DFT results

When Ca2RuH6 (Fm-3m) is calculated with PBEsol, quasi-harmonic to first order, at constant pressure, the constant-pressure heat capacity at 300 K calculated with PBEsol is 115.2 J/(mol K).
We ran PBEsol, quasi-harmonic to first order, at constant pressure on V2GaC (P63/mmc) and found that its constant-pressure heat capacity at 300 K calculated with PBEsol is 79.6 J/(mol K).
We ran PBEsol, quasi-harmonic to first order, at constant pressure on B1 yttrium monosulfide (YS) and found that its constant-pressure heat capacity at 300 K calculated with PBEsol is 47.2 J/(mol K).
When ordered Ba0.25Sr0.75 (Pm-3m) is calculated with PBEsol, quasi-harmonic to first order, at constant pressure, with the electrons' part, if any, the constant-pressure heat capacity at 300 K calculated with PBEsol is 26.1 J/(mol K).
When the vanadium nickel phosphide VNiP (P-62m) is calculated with PBEsol, quasi-harmonic to first order, at constant pressure, with the electrons' part, if any, the constant-pressure heat capacity at 300 K calculated with PBEsol is 67.5 J/(mol K).
We ran PBEsol, quasi-harmonic to first order, at constant pressure on Zr2CSe MAX phase and found that its constant-pressure heat capacity at 300 K calculated with PBEsol is 86.0 J/(mol K).
We ran PBEsol, quasi-harmonic to first order, at constant pressure on the barium lead gold sulfide BaPbAu4S4 (C2) and found that its constant-pressure heat capacity at 300 K calculated with PBEsol is 235 J/(mol K).
We ran PBEsol, quasi-harmonic to first order, at constant pressure on RhHgPb (P4/mbm) and found that its constant-pressure heat capacity at 300 K calculated with PBEsol is 75.9 J/(mol K).
When Y2Hg3Pb3 intermetallic (Pmmm) is calculated with PBEsol, quasi-harmonic to first order, at constant pressure, with the electrons' part, if any, the constant-pressure heat capacity at 300 K calculated with PBEsol is 208.0 J/(mol K).
We ran PBEsol, quasi-harmonic to first order, at constant pressure, with the electrons' part, if any on Th2CO (R-3m) and found that its constant-pressure heat capacity at 300 K calculated with PBEsol is 91.2 J/(mol K).
When the zirconium bismuth phosphide Zr5Bi3P (P63/mcm) is calculated with PBEsol, quasi-harmonic to first order, at constant pressure, with the electrons' part, if any, the constant-pressure heat capacity at 300 K calculated with PBEsol is 220.5 J/(mol K).
When HfOsP (P-62m) is calculated with PBEsol, quasi-harmonic to first order, at constant pressure, the constant-pressure heat capacity at 300 K calculated with PBEsol is 70.8 J/(mol K).
We ran PBEsol, quasi-harmonic to first order, at constant pressure on the barium cobalt niobium oxide Ba2CoNbO6 (Fm-3m) and found that its constant-pressure heat capacity at 300 K calculated with PBEsol is 203 J/(mol K).
When RbBiMgPdO6 (P312) is calculated with PBEsol, quasi-harmonic to first order, at constant pressure, with the electrons' part, if any, the constant-pressure heat capacity at 300 K calculated with PBEsol is 198 J/(mol K).
When LaWO3N (Ima2) is calculated with PBEsol, quasi-harmonic to first order, at constant pressure, the constant-pressure heat capacity at 300 K calculated with PBEsol is 115.8 J/(mol K).
When the yttrium rhodium boride Y3Rh2B14 (P2/m) is calculated with PBEsol, quasi-harmonic to first order, at constant pressure, with the electrons' part, if any, the constant-pressure heat capacity at 300 K calculated with PBEsol is 306 J/(mol K).